Calculated properties

Crystal; Space group; Functional; Remark; Result
CrBaO4; I41/amd, #141; AM05; -; "volume of the unit cell 426.0 Å³; number of atoms in the cell 24; volume per atom 17.75 Å³"
Mg2SrN2; P-3m1, #164; r2SCAN; -; "unit-cell volume 71.66 Å³; number of formula units Z 1"
Zr4YN4; I4/m, #87; r2SCAN; -; unit cell volume (Z = 2) 252.2 Å³
AuCl; P21/m; r²SCAN+D4; -; unit-cell volume (12 atoms) 300.0 Å³
Hg3ZnS3Te; Pmn21, #31; Stillinger-Weber (force field); -; volume of the unit cell (16 atoms) 410.9 Å³
YAl2N3; P21/m; r2SCAN; -; "unit-cell volume 129.5 Å³; number of formula units Z 2"
Sn3Se2S4; P-1, #2; LDA; -; unit-cell volume (9 atoms) 205.5 Å³
La2O3; P6/mmm, #191; PBEsol; -; "unit cell volume 111.7 Å³; number of formula units Z 1; volume per atom 22.34 Å³"
GeOs2SiS4; P1, #1; r2SCAN; -; unit-cell volume (16 atoms) 277.9 Å³
AuIrWV; Pmmm, #47; r2SCAN; -; volume of the unit cell (4 atoms) 59.30 Å³
PbSi5C3Ge3; P3m1, #156; rev-vdW-DF2; -; "unit cell volume 191.7 Å³; number of formula units Z 1; volume per atom 15.97 Å³"
Hf2CaN2; R-3m, #166; r2SCAN; -; "volume of the conventional unit cell (hexagonal axes) 458.1 Å³; number of atoms in the cell 30"
β-GaCo; -; r2SCAN; -; cell volume (Z = 1) 23.01 Å³
HgBr2; P3m1, #156; optB88-vdW; -; "unit-cell volume 271.6 Å³; number of atoms in the cell 9"
CaLiNaCl4; Cc, #9; r²SCAN+rVV10; -; unit cell volume (28 atoms) 679.6 Å³
W2NbGe3Si3; I4mm, #107; optB88-vdW; -; cell volume (Z = 2) 272.7 Å³
CdPbRb2I6; P4/mmm, #123; PET-MAD-S 1.6 (machine-learned potential); -; "conventional cell volume (10 atoms) 466.1 Å³; volume per atom 46.61 Å³"
CsIrS2; R-3m; PBEsol; -; "volume of the conventional unit cell (hexagonal axes) 301.8 Å³; number of formula units Z 3"
NiCeC2; Amm2, #38; r2SCAN; -; cell volume (Z = 2) 105.4 Å³
ordered CdSe0.5Te0.5; P4/nmm, #129; rev-vdW-DF2; doubtful: two programs disagree under rev-vdW-DF2; "conventional cell volume 203.9 Å³; number of atoms in the cell 8"
GaB4N3P2; R3m; PET-OMat-S (machine-learned potential); -; "conventional cell volume (hexagonal axes) 282.1 Å³; number of formula units Z 3"
In2Ni6N; Fm-3m, #225; SOGGA; -; "volume of the unit cell 418.4 Å³; number of atoms in the cell 36"
CuY3Si3; C2/m, #12; r2SCAN; -; "cell volume 561.4 Å³; number of atoms in the cell 28"
Al2W3Nb2Ta; C2, #5; PBEsol; -; "unit cell volume 257.1 Å³; number of atoms in the cell 16"